Calculated properties

| compound | symmetry | system | functional | remark | result |
|---|---|---|---|---|---|
| NdNi₄Cu | #65 | - | SevenNet-l3i5 (machine-learned potential) | - | mean atomic volume 14.2 A^3/atom |
| orthorhombic Sr$_5$Sn$_2$P$_6$ | Pbam, no. 55 | - | r2SCAN+rVV10 | - | avg. on-site spring constant k of Sr 73 N/m; avg. on-site spring constant k of Sn 168 N/m; avg. on-site spring constant k of P 104 N/m |
| a-SiO$_2$-CaO (34 mol% CaO, balance SiO$_2$) | - | - | r2SCAN+rVV10 | a learned potential made the glass | harmonic vibrational heat capacity per unit mass at 500 K 0.924 kJ/(kg K); harmonic vibrational heat capacity per unit mass at 600 K 0.975 kJ/(kg K) |
| TiRuCl6 | P31m | - | r2SCAN+U+rVV10 | - | hole effective mass in the ab plane 12 m_0; m$_h$* along c 23 m_0 |
| cubic Sr$_2$BiAlO$_6$ | Fm$\bar{3}$m, no. 225 | - | r²SCAN | - | position of the highest-frequency peak in the oxygen NQR spectrum 1.88 MHz |
| triclinic C$_{14}$H$_{16}$As$_2$S$_6$ | P$\bar{1}$, no. 2 | at a pressure of 4 GPa | HSEsol | - | calculated minimum vertical band gap 1.187 eV |
| rhombohedral Y$_8$GeSe$_4$S$_3$ | R$\bar{3}$m, no. 166 | - | r²SCAN | - | electric field gradient V$_{zz}$ at Ge -0.12 ×10²¹ V/m²; η of the EFG at Ge 0.00; Ge NQCC (absolute value) 0.554 MHz; position of the highest-frequency peak in the germanium NQR spectrum 0.092 MHz; electric field gradient V$_{zz}$ at S -0.84 ×10²¹ V/m²; η of the EFG at S 0.17 |
| tetragonal CdPbS$_2$ | P4/mmm, no. 123 | - | optB88-vdW | - | heat of formation -0.66 eV/atom |